Computed values

- silver scandium sulfide AgScS2 (P-3m1), element: Ag: r2SCAN+rVV10, harmonic root-mean-square displacement of Ag along one axis at 298 K by r2SCAN with dispersion forces 0.175 Å